compound  symmetry  theory  conventional cell volume [Å³]  number of atoms in the cell
cubic CsPbBr3  Pm-3m  GGA-PBEsol  202.4  5